Computed values

Task: estimate the PBEsol result for Cu2OSe [Cc].
Answer: unit-cell volume (Z = 4) 232.5 Å³

Task: estimate the r²SCAN result for BaKTl4 [P-6m2].
Answer: unit cell volume (6 atoms) 204.5 Å³ and volume per atom 34.09 Å³

Q: What does PET-OMAD-S+D3(BJ) (machine-learned potential) give for SnPtS4 [P-3m1] (remark: doubtful: it relaxed to a cell whose proportions differ from the given one's by over 8%)?
A: The volume of the conventional unit cell (6 atoms) is 109.7 Å³.

Q: What does r²SCAN give for Rb2SrP2O6 [C2/m]?
A: The volume of the unit cell is 368.9 Å³, the number of formula units Z is 2 and the volume per atom is 16.77 Å³.

Task: estimate the r²SCAN result for Ca2IrPdSn4 [Amm2].
Answer: cell volume V (Z = 2) 363.0 Å³

Task: estimate the HSE12 result for AlCa2Ga3 [Cm].
Answer: unit cell volume 258.7 Å³, number of formula units Z 2 and volume per atom 21.56 Å³

Q: What does optB86b-vdW give for RbTbSe2 [R-3m]?
A: The unit cell volume (hexagonal axes, 12 atoms) is 363.7 Å³.

Q: What does vdW-DF-cx give for Ta3WS8 [Imm2]?
A: The volume of the unit cell (24 atoms) is 441.8 Å³.

Task: estimate the PET-MAD-S 1.6 (machine-learned potential) result for LiPdGaH6 [P-31c].
Answer: volume of the conventional unit cell 155.4 Å³ and number of atoms in the cell 18

Q: What does r2SCAN+U give for Li5Ni6O9 [P1]?
A: The unit cell volume is 174.6 Å³ and the number of formula units Z is 1.

Q: What does PBE give for ordered MgS0.4Se0.2Te0.4 [I-4m2]?
A: The unit-cell volume (20 atoms) is 558.8 Å³ and the volume per atom is 27.94 Å³.

Task: estimate the r2SCAN+D3(BJ)-ATM result for Pd5Rh [Cmmm].
Answer: conventional cell volume 175.1 Å³ and number of formula units Z 2

Q: What does TM give for AlCuHg2Se4 [I-42m]?
A: The unit cell volume (Z = 2) is 399.0 Å³.

Task: estimate the PBEsol result for AlF5K2 [P4/mmm].
Answer: volume of the unit cell (8 atoms) 129.0 Å³ and volume per atom 16.13 Å³

Task: estimate the SevenNet-l3i5 (machine-learned potential) result for O6Sr2TiZr [P4mm].
Answer: volume of the conventional unit cell 137.0 Å³, number of formula units Z 1 and volume per atom 13.70 Å³

Q: What does PBEsol give for Cu6GaSn [Pmm2]?
A: The volume of the conventional unit cell is 103.6 Å³ and the number of formula units Z is 1.

Q: What does PET-MAD-S 1.6 (machine-learned potential) give for MoNbPt2Si6W [P1]?
A: The volume of the unit cell (Z = 1) is 159.7 Å³.

Q: What does r²SCAN give for CuMoPd4 [Pmmm]?
A: The unit cell volume (Z = 1) is 86.46 Å³.

Task: estimate the LAK result for B2 HfRu [Pm-3m].
Answer: unit cell volume 34.81 Å³ and number of atoms in the cell 2

Task: estimate the PBE result for Li2HfF6 [P-31m].
Answer: cell volume 103.7 Å³ and number of atoms in the cell 9

Task: estimate the PET-MAD-S 1.6 (machine-learned potential) result for ordered TlSi0.25Ge0.75P [Cm].
Answer: cell volume V 618.6 Å³, number of atoms in the cell 24 and volume per atom 25.78 Å³

Task: estimate the HSE06 result for BN6Sc5 [P2/m].
Answer: unit cell volume 126.8 Å³ and number of atoms in the cell 12

Q: What does LDA give for Au [I4/mmm]?
A: The unit-cell volume (2 atoms) is 33.63 Å³.

Q: What does PBE give for LaNbO8TaY [P2]?
A: The unit-cell volume (12 atoms) is 159.3 Å³ and the volume per atom is 13.28 Å³.